Calculated properties

thallium bismuth telluride (TlBiTe2) [R-3m, rhombohedral], carriers: electrons by HSE06 with spin-orbit coupling where it matters, at 300 K -> density-of-states mass of the electrons in HSE06 0.21 mₑ
In2CdGeN4 [I-42m, tetragonal] by HSE06 with spin-orbit coupling where it matters, at 300 K -> density-of-states mass of the electrons in HSE06 0.11 mₑ